Computed values

the magnesium yttrium carbide MgY₃C in Pm3̄m, No. 221 was studied in r2SCAN meta-GGA (remark: doubtful), where its electrons' mean free path at 300 K equals 1.369 nm.